First-principles data

orthorhombic Co3RuB5 in Cmcm
functional: r²SCAN
conventional cell volume (Z = 4): 285.8 Å³
volume per atom: 7.940 Å³

rhombohedral MgB2GeO6 in R-3
functional: AM05
conventional cell volume (hexagonal axes, 30 atoms): 266.5 Å³
volume per atom: 8.883 Å³

Cr2AlB2 MAB phase
functional: PBEsol
conventional cell volume: 92.41 Å³
number of atoms in the cell: 10

hexagonal AgCl in P6_3mc
functional: MACE-MPA-0 (machine-learned potential)
conventional cell volume (Z = 2): 112.4 Å³

orthorhombic NaMgF3 in Pnma
functional: r²SCAN+rVV10
conventional cell volume (20 atoms): 219.5 Å³

tetragonal ordered SrHf0.5Zr0.5O3 in P4/mmm
functional: PBEsol
conventional cell volume (10 atoms): 139.3 Å³

BaLaPt2Zn2 in P-3m1
functional: r²SCAN
conventional cell volume (6 atoms): 145.9 Å³

tetragonal RbAgHgSe2 in I-4m2
functional: HSE06
conventional cell volume: 283.2 Å³
number of formula units Z: 2

ErTiSi in P4/nmm
functional: r²SCAN
conventional cell volume (6 atoms): 120.5 Å³
volume per atom: 20.09 Å³

CdBr2 in Fm-3m
functional: PBEsol
conventional cell volume: 324.0 Å³
number of atoms in the cell: 12

orthorhombic ordered Hf0.5Ti0.5O2 in Pmmm
functional: PET-OMat-S (machine-learned potential)
conventional cell volume: 141.0 Å³
number of atoms in the cell: 12

tetragonal RbLiCuSe2 in I-4m2
functional: SevenNet-0 (machine-learned potential)
conventional cell volume (10 atoms): 240.0 Å³